DFT results

NdGeSi (space group Imma, No. 74) by DFT (r2SCAN) -> C44 18.1 GPa, C55 11.7 GPa, C66 56.5 GPa
PbMg2S3 (space group P3m1) by GLLB-SC -> calculated energy band gap 3.08 eV
2H-gallium arsenide, Se substitutional on As (SeAs), defect formation energy minimized over growth conditions by r2SCAN with HSE06 band edges -> defect formation energy at mid-gap 0.51 eV
AgMg2InSe4 (space group I-42m, No. 121), H interstitial (H_i) by hybrid DFT (HSE06) -> E(-1/+1) - E_VBM 1.73 eV, E_CBM - E(-1/+1) 0.48 eV
KEr2CuSe4 (space group Cmcm, No. 63) by DFT (r2SCAN) -> centroid of the occupied Se 4p PDOS (E_VBM = 0) -2.85 eV
Ca6Sb2AsP (space group P21/c, No. 14), C substitutional on As (CAs), defect formation energy minimized over growth conditions by r2SCAN+rVV10 with HSE06 band edges -> formation energy E_f of the defect with charge +1 for a Fermi level at the top of the valence band 2.42 eV, formation energy E_f of the defect with charge 0 for a Fermi level at the top of the valence band 2.61 eV, formation energy E_f of the defect with charge -1 for a Fermi level at the top of the valence band 3.41 eV
palladium thiophosphate (space group P-3m1, No. 164), Cu interstitial (Cu_i) by r2SCAN+rVV10 with HSE06 band edges -> number of unpaired electrons per defect of charge +1 0.00, number of unpaired electrons per defect of charge 0 1
barium nickel tantalate(10-11) surface (space group P-3m1, No. 164), top layer half a layer of NiO2, then BaO, from the bulk band edges by hybrid DFT (HSE06) -> CBM depth below vacuum 1.35 eV
Ba3AlN3 (space group P21/c, No. 14), temperature: 900, bands: hse06, carriers: holes, doping: 19 by AMSET without the carriers' screening of phonons (r2SCAN's bands fitted to HSE06's, with spin-orbit coupling) -> Seebeck coefficient calculated with AMSET at 900 K and a hole concentration of 10¹⁹ cm⁻³ 543 uV/K, maximum p-type power factor at 900 K from AMSET 2.5 μW/(cm K²), peak thermoelectric power factor (PF) for holes along the most favorable axis calculated with AMSET at 900 K 3.8 μW/(cm K²), best-to-worst-axis S²σ ratio at 900 K from AMSET, at the hole concentration that maximises the best-axis S²σ 2.4, p-type zT_max at 900 K for an assumed κ_lat 0.21
Mg8V5O16 (space group P1, No. 1) by hybrid DFT (HSE06) -> high-frequency dielectric constant ε∞ 3.93, index of refraction (n) 1.98, refractive index anisotropy (Δn) 0.254, R (below Eg) 0.109, clamped-ion polarisability 34.7 Å³ per formula unit
BaEuCu2Se2F2 (space group P4mm, No. 99) by DFT (r2SCAN) -> atomic volume 19.1 Å^3/atom
Y2Ni2Pt (space group Immm, No. 71) by DFT (r2SCAN) -> ⟨q_Bader⟩(Y) 1.62 e, ⟨q_Bader⟩(Ni) -0.79 e, ⟨q_Bader⟩(Pt) -1.67 e
BiSbSSe2 (space group P3m1, No. 156), in the unit cell of InSbSSe2 by GW (G0W0 from r2SCAN) -> calculated energy band gap 0.31 eV
Ag3CrCl7 (space group Cm, No. 8) by r2SCAN+U+rVV10 -> magnetic polarization J 0.12 T, DOS spin polarization at EF 11 %
TaVW6 (space group P4/mmm) by DFT (r2SCAN) -> bare plasma frequency ωpl 6.45 eV, root-mean-square Fermi velocity 8.17 ×10⁵ m/s, interconnect figure of merit ρλ 10.8 ×10⁻¹⁶ Ω m², ωp,min 6.32 eV, largest intraband plasma frequency 6.71 eV, ρλ product along the best axis 10.1 ×10⁻¹⁶ Ω m²
YZr3 (space group P63/mmc, No. 194) by hybrid DFT (HSE06) -> calculated energy band gap 0.00 eV